monoclinic Y2Si2O7 (YPS) (P2_1/m, #11), substitutional chlorine impurity at the oxygen site (Cl_{O}), site 4f at 0.33 0.08 0.59, in the growth that favours it most by r2SCAN with HSE06 band edges (remark: further charges may be stable) -> formation energy with Fermi level in mid gap 1.71 eV
rhombohedral intermetallic ZrNi4Ga2Al (R-3m, #166) by r2SCAN -> plasma frequency 4.97 eV, rms Fermi velocity 4.50 ×10⁵ m/s, resistivity times mean free path 9.88 ×10⁻¹⁶ Ω m², lowest plasma frequency 4.48 eV, highest plasma frequency 5.20 eV, resistivity times mean free path along best axis 9.26 ×10⁻¹⁶ Ω m²
Ba6ZrS8 (Fm-3m) by r2SCAN+rVV10 and r2SCAN -> electron Frohlich coupling 2.44, electron polaron binding 83 meV, electron polaron mass 1.2 m_e, mean longitudinal polar phonon 33 meV
orthorhombic lanthanum indium germanide (LaInGe) (Cmcm, #63) by r2SCAN -> electrons per atom (filled shells, La 5d) 2.2, band centre from the Fermi level (filled shells, La 5d) -2.07 eV, electrons per atom (filled shells, La 4f) 0.2, band centre from the Fermi level (filled shells, La 4f) -1.29 eV, electrons per atom (filled shells, In 5s) 1.1, band centre from the Fermi level (filled shells, In 5s) -5.28 eV
In0.125Ga0.875As/Al0.375Ga0.625As on GaAs(001) by HSE06 + SOC -> electron barrier from the first layer into the second 0.449 eV, hole barrier from the first layer into the second 0.274 eV, theoretical first layer's gap 1.09 eV, theoretical second layer's gap 1.81 eV
SrNiSi (P213) by r2SCAN -> states at the Fermi level 0.20 per eV per atom
Ti(IO3)4 (P-1), holes by r2SCAN + SOC -> Seebeck coefficient at 300 K (doping 1e+18 per cm³) 669 μV/K, Seebeck coefficient at 300 K (doping 1e+19 per cm³) 471 μV/K, Seebeck coefficient at 300 K (doping 1e+20 per cm³) 276 μV/K, Seebeck coefficient at 300 K (doping 1e+21 per cm³) 101 μV/K
tetragonal Ca2Ge7O16 (P-4b2, #117), substitutional chromium impurity at the calcium site (Cr_{Ca}) by the study of a defect in HSE06 (with r2SCAN's lattice and size correction) -> defect's donor level by HSE06, below the conduction-band bottom 2.36 eV, defect's deepest level by HSE06, from the nearer band edge 2.36 eV
tetragonal ordered Zr0.2Ti0.8Ru (P4/mmm, #123) by r2SCAN -> reflectance (450 nm) 63 %, reflectance (550 nm) 58 %, reflectance (633 nm) 58 %, reflectance (650 nm) 58 %
triclinic strontium silver bismuth fluoride (SrAg2BiF8) (P-1, #2), neutral silver self-interstitial (Ag_{i}), 36-atom cell, from the pure elements by r2SCAN+SOC (remark: doubtful: it includes the strain energy of another functional's geometry) -> formation energy 0.20 eV
orthorhombic lithium barium cerium sulfide (LiBaCeS3) (Cmcm, #63) by r2SCAN+rVV10 -> nearest neighbours (Li–S) 2.39 Å, nearest neighbours (Ce–S) 2.83 Å, nearest neighbours (Ba–S) 3.17 Å
monoclinic strontium silver vanadium oxide (SrAgVO4) (P2_1/m, #11), (001)-oriented surface, O-terminated, with Ag and V beneath, from the bulk band edges by HSE06 -> surface ionization energy 7.50 eV